compound & space group & method & result \\
\hline
hexagonal CdPtLa & #189 & r2SCAN, from the Fermi surface & directionally averaged Drude plasma energy 3.49 eV \\
Na2PtCuH6 & Fm-3m & r²SCAN & net magnetization 0.00 μB/atom \\